DFT results

We ran r2SCAN+rVV10 with HSE06 band edges on scheelite ZrGeO4 (001) on a rhombohedral BaSnF6 (01-12) substrate and found that its valence offset (film less substrate) is 2.35 eV and its conduction offset (film less substrate) is 0.423 eV.